DFT results

We ran the Bethe-Salpeter equation for an X-ray absorption spectrum (on r²SCAN's bands) on orthorhombic AgAsS [Pnma, no. 62] and found that its cross-section at the first peak of the S K edge by the Bethe-Salpeter equation is 0.27 Mb.
We ran the Bethe-Salpeter equation for an X-ray absorption spectrum (on r²SCAN's bands) on monoclinic As4S4 [P2_1/c, no. 14] (remark: at one of S's 4 sites) and found that its cross-section at the first peak of the S K edge by the Bethe-Salpeter equation is 0.40 Mb.
When cubic Li9NS3 [Pm-3m, no. 221] is calculated with the Bethe-Salpeter equation for an X-ray absorption spectrum (on r²SCAN's bands), the cross-section at the first peak of the S K edge by the Bethe-Salpeter equation is 0.25 Mb.